When the IrRh₂Pt (11-20) surface (R-3m) (slab thickness = 4.1 Å) is calculated with r2SCAN meta-GGA, the work function Φ is 4.72 eV.
We ran r2SCAN meta-GGA on the Ba₃Ag (0 0 1) surface (Cmcm) (top layer Ba, then BaAg) and found that its work function Φ is 2.43 eV.
When the HgSn₃SbP (1 0 0) surface (P2₁/m) (top layer Sn, then Hg) is calculated with r2SCAN+rVV10, the work function Φ is 4.04 eV.
We ran r2SCAN meta-GGA on the (10-10) surface of YSc6Zr (P-6m2) (ending in 2 Sc over YSc) and found that its work function Φ is 3.56 eV.